Hf3Ti2Bi4 in C2/m / DFT-r2SCAN / Bi 6p PDOS per atom integrated over occupied states: 3.6 / normalized first moment of the occupied Bi 6p projected density of states about EF: -3.37 eV